Simulation summary

Q: What does GW (G0W0@r2SCAN) give for orthorhombic Ag2SO4 (Fddd)?
A: The spectral weight of the quasiparticle peak at the VBM is 0.79 and the quasiparticle weight at the conduction band minimum is 0.84.

Task: estimate the GW (G0W0@r2SCAN) result for AgCuCdSiS$_4$ (I$\bar{4}$, tetragonal).
Answer: spectral weight of the quasiparticle peak at the VBM 0.73 and quasiparticle weight at the conduction band minimum 0.80